| formula | theory | remark | Allen–Feldman thermal conductivity κAF at 300 K [W/(m·K)] | thermal diffusivity (300 K) [mm²/s] |
|---|---|---|---|---|
| amorphous Zr50Ti33W17 oxide | r²SCAN+rVV10 | a learned potential made the glass; this method failed its lab check; its conductivities tend to be low | 0.940 | 0.385 |